crystal & space group & theory & result \\
\hline
Cu2MnZrS4 & I-42m & DFT-r2SCAN & net spin moment 0.00 Bohr magnetons per atom \\
Sc4Pt3Ga & R-3m & DFT-r2SCAN & Fermi-level density of states g(EF) in the presence of SOC 0.55 per eV per atom \\